| Formula | Space group | Case | Theory | Remark | Result |
|---|---|---|---|---|---|
| cuprite (Cu₂O) | - | Zn(Cu)–Cl(O) | HSE06 | - | (+/0) defect level above the top of the valence band 0.47 eV; donor ionization energy (+/0) 1.56 eV |
| trigonal SnTiGeO₆ | No. 163 | - | r²SCAN | - | electron mass m* in the basal (ab) plane 1.2 mₑ; electron effective mass me* along the c direction 0.89 mₑ |
| CdSiSb2 | I-42d | Cd on Sb's site, in the growth that favours it most | r2SCAN+rVV10 with HSE06 band edges | - | ΔEf(q = +2) with the Fermi energy at the VBM 1.74 eV; ΔEf(q = +1) with the Fermi energy at the VBM 1.25 eV; ΔEf(q = 0) with the Fermi energy at the VBM 1.60 eV; ΔEf(q = -1) with the Fermi energy at the VBM 2.01 eV; ΔEf(q = -2) with the Fermi energy at the VBM 3.08 eV; ΔEf(q = -3) with the Fermi energy at the VBM 4.67 eV |
| trigonal HfPdF₆ | No. 163 | - | r²SCAN | - | bulk modulus B0 33 GPa |
| Fm-3m Al(110) on Fm-3m Ba2MgWO6(110), fit 3 | - | - | r2SCAN+rVV10 | - | d_min (film–substrate) 1.77 Å; potential step due to the interface dipole 1.25 eV |
| tetragonal IrFe₈ | No. 139 | - | PBEsol | - | minority-spin electron-phonon coupling constant λ 0.29; minority-spin transport electron-phonon coupling constant 0.30 |
| triclinic C₁₀H₉CuN₃O₆PV | No. 2 | - | r2SCAN+rVV10 | - | net spin moment 0.03 μB/atom |
| Ca4Sn2S3O5 | Pm | -1% biaxial strain in the (001) plane | r²SCAN | - | conduction-band effective mass 0.35 mₑ |
| monoclinic BiTeO₃F | No. 11 | - | r²SCAN | - | energy above hull (E_hull) 35 meV atom⁻¹; cohesive energy 3.81 eV atom⁻¹; density 5.98 g/cm^3; energy of formation including the spin-orbit interaction -1.383 eV atom⁻¹ |
| monoclinic Mg₂Ge₃O₈ | No. 12 | - | AFQMC on cohesion (against r2SCAN) | - | AFQMC correction to the cohesive energy 0.00 eV atom⁻¹ |
| tetragonal Pd₂SmSi₂ | No. 139 | - | r²SCAN | metallic, and in good metals electrons carry most of the heat | B/G 2.25; longitudinal sound velocity 5.25 km/s; transverse sound velocity 2.78 km/s; average sound velocity 3.10 km/s; Debye temperature θD 357 K; amorphous limit of the lattice thermal conductivity 0.90 W m⁻¹ K⁻¹ |
| tetragonal MgGeSb₂ | No. 122 | n-type conduction | r2SCAN + spin-orbit coupling | The undoped crystal's own electrons and holes change the coefficient by 10 μV/K or more up to 10¹⁸ per cm³ at 600 K and up to 10¹⁹ at 900 K, and the second set's often at heavier doping and lower temperature too. Those values hang on the gap, and on giving electrons and holes the same relaxation time. r2SCAN usually makes a gap too narrow. HSE06 gives these bands a gap of 0.87 eV | Seebeck coefficient (1e+18 cm⁻³ doping, 600 K) -603 uV/K; Seebeck coefficient (1e+19 cm⁻³ doping, 600 K) -418 uV/K; Seebeck coefficient (1e+20 cm⁻³ doping, 600 K) -238 uV/K; Seebeck coefficient (1e+21 cm⁻³ doping, 600 K) -92 uV/K |